Simulation summary

hybrid DFT (HSE06) predicts that Ca_i in amorphous SiN1.333 (mean over sites) (remark: this method missed its lab check in oxides; a learned potential made the glass; only 2 of 6 sites gave a value) has a vertical transition level (0 → +1) relative to the valence band maximum of 0.77 eV and a vertical trap depth below the conduction band edge for q = 0 → +1 of 3.40 eV.

hybrid DFT (HSE06) gives Ta_Hf in amorphous Al2HfO5 (mean over sites) (remark: this method missed its lab check; a learned potential made the glass) a vertical transition level (+1 → 0) relative to the valence band maximum of 5.46 eV, a vertical trap depth below the conduction band edge for q = +1 → 0 of 0.27 eV, a vertical transition level (0 → +1) relative to the valence band maximum of 3.06 eV, a vertical trap depth below the conduction band edge for q = 0 → +1 of 2.67 eV, a vertical transition level (-1 → 0) relative to the valence band maximum of 3.59 eV and a vertical trap depth below the conduction band edge for q = -1 → 0 of 2.14 eV.